r2SCAN predicts that AlCsHP (#186) has an energy above the convex hull of 7 meV per atom, a cohesive energy per atom of 3.07 eV per atom and a ρ_calc of 3.39 g/cm³. r²SCAN+rVV10 predicts that O6P4S (#14) has an energy above the convex hull of 128 meV per atom, a cohesive energy per atom of 4.68 eV per atom and a ρ_calc of 2.39 g/cm³. r2SCAN predicts that K3(B12H12)Br (R-3m) has an energy above the convex hull of 4 meV per atom, a cohesive energy per atom of 4.31 eV per atom and a ρ_calc of 1.77 g/cm³. r2SCAN gives Fr2RuO2F4 (C2/m) an energy above the convex hull of 0.0 meV per atom, a ρ_calc of 6.11 g/cm³ and a ΔEf with SOC of -2.132 eV per atom. r²SCAN+rVV10 gives C5H8BF3N2 (#11) an energy above the convex hull of 183 meV per atom, a cohesive energy per atom of 4.72 eV per atom and a ρ_calc of 1.63 g/cm³. r²SCAN+rVV10 gives Rb2MgSnTe4 (I-42m) an energy above the convex hull of 0.0 meV per atom, a cohesive energy per atom of 3.05 eV per atom, a ρ_calc of 4.79 g/cm³ and a ΔEf with SOC of -0.921 eV per atom. r²SCAN+rVV10 predicts that AgBr6K2La (#14) has an energy above the convex hull of 52 meV per atom, a cohesive energy per atom of 3.59 eV per atom and a ρ_calc of 4.08 g/cm³. r2SCAN gives CsAgBe2F6 (C2/c) an energy above the convex hull of 32 meV per atom, a cohesive energy per atom of 4.60 eV per atom and a ρ_calc of 4.23 g/cm³. r²SCAN+rVV10 gives F2NiO4 (#29) an energy above the convex hull of 130 meV per atom, a cohesive energy per atom of 3.47 eV per atom and a ρ_calc of 2.99 g/cm³. r²SCAN+rVV10 gives Cs2PaS3 (#12) an energy above the convex hull of 0.0 meV per atom, a cohesive energy per atom of 4.69 eV per atom, a ρ_calc of 4.99 g/cm³ and a ΔEf with SOC of -1.746 eV per atom. r2SCAN gives Mg3ZnO4 (P-43m) an energy above the convex hull of 107 meV per atom, a cohesive energy per atom of 4.78 eV per atom and a ρ_calc of 3.55 g/cm³. r²SCAN+U predicts that InMo2O8V (#164) has an energy above the convex hull of 193 meV per atom and a ρ_calc of 3.96 g/cm³. r²SCAN+rVV10 gives C11H13N2O5PZn (P21) an energy above the convex hull of 164 meV per atom, a cohesive energy per atom of 4.88 eV per atom and a ρ_calc of 1.84 g/cm³. r²SCAN+U+rVV10 predicts that Ba2Br8CrRb (#10) has an energy above the convex hull of 62 meV per atom and a ρ_calc of 4.16 g/cm³. r2SCAN gives F6SiSn (#15) an energy above the convex hull of 0.0 meV per atom, a cohesive energy per atom of 4.69 eV per atom, a ρ_calc of 4.24 g/cm³ and a ΔEf with SOC of -3.039 eV per atom. r²SCAN+U gives hexagonal CsMnF3 (P63/mmc) an energy above the convex hull of 0.0 meV per atom and a ρ_calc of 4.79 g/cm³. r²SCAN+rVV10 gives Rb2STe (#62) an energy above the convex hull of 2 meV per atom, a cohesive energy per atom of 2.89 eV per atom, a ρ_calc of 3.85 g/cm³ and a ΔEf with SOC of -1.075 eV per atom. r²SCAN+rVV10 predicts that InTe2Y (#160) has an energy above the convex hull of 43 meV per atom, a cohesive energy per atom of 4.12 eV per atom, a ρ_calc of 5.66 g/cm³ and a ΔEf with SOC of -1.110 eV per atom. r²SCAN+rVV10 gives Ca2Cl6KLi (#146) an energy above the convex hull of 52 meV per atom, a cohesive energy per atom of 4.02 eV per atom and a ρ_calc of 2.13 g/cm³. r2SCAN gives RbAc(HF2)2F2 (C2/c) an energy above the convex hull of 37 meV per atom, a cohesive energy per atom of 4.53 eV per atom, a ρ_calc of 5.16 g/cm³ and a ΔEf with SOC of -3.110 eV per atom. r2SCAN predicts that C2O6TlY (#15) has an energy above the convex hull of 0.0 meV per atom, a cohesive energy per atom of 5.93 eV per atom, a ρ_calc of 5.09 g/cm³ and a ΔEf with SOC of -2.067 eV per atom. r²SCAN+U gives Li5Ni3Mn2O10 (P-1) an energy above the convex hull of 20 meV per atom and a ρ_calc of 4.70 g/cm³. r²SCAN+rVV10 predicts that AtFRa (#129) has an energy above the convex hull of 0.0 meV per atom, a ρ_calc of 7.86 g/cm³ and a ΔEf with SOC of -2.954 eV per atom. r²SCAN+rVV10 predicts that AgF2O6S2 (#2) has an energy above the convex hull of 0.0 meV per atom, a cohesive energy per atom of 3.91 eV per atom and a ρ_calc of 3.29 g/cm³. r2SCAN gives CrH2Li3O2 (#65) an energy above the convex hull of 0.0 meV per atom, a cohesive energy per atom of 3.79 eV per atom and a ρ_calc of 2.77 g/cm³. r2SCAN predicts that Ag2F6KY (#146) has an energy above the convex hull of 89 meV per atom, a cohesive energy per atom of 4.39 eV per atom and a ρ_calc of 4.39 g/cm³. r²SCAN+rVV10 predicts that Rb3Ce2HoS6 (C2/m) (remark: 4f levels left out) has an energy above the convex hull of 6 meV per atom, a ρ_calc of 4.33 g/cm³ and a net magnetic moment excluding Ho 4f moments of 2 μB per formula unit. r2SCAN predicts that F8H2Na2Pd (#12) has an energy above the convex hull of 0.0 meV per atom, a cohesive energy per atom of 3.46 eV per atom and a ρ_calc of 3.48 g/cm³. r²SCAN+U predicts that KNpO8S2 (#2) has an energy above the convex hull of 0.0 meV per atom and a ρ_calc of 4.88 g/cm³. r²SCAN+rVV10 predicts that Cs2KCl3 (P-3m1) has an energy above the convex hull of 37 meV per atom, a cohesive energy per atom of 3.36 eV per atom and a ρ_calc of 3.04 g/cm³. r²SCAN+rVV10 predicts that InRb3Te6Th2 (#12) has an energy above the convex hull of 37 meV per atom, a cohesive energy per atom of 4.01 eV per atom, a ρ_calc of 5.53 g/cm³ and a ΔEf with SOC of -1.271 eV per atom. r²SCAN+rVV10 predicts that Se2TlY (#194) has an energy above the convex hull of 0.0 meV per atom, a cohesive energy per atom of 4.63 eV per atom, a ρ_calc of 6.56 g/cm³ and a ΔEf with SOC of -1.567 eV per atom. Experimentally, Se2TlY (monoclinic) has a density of 6.34 g/cm³ (X-ray).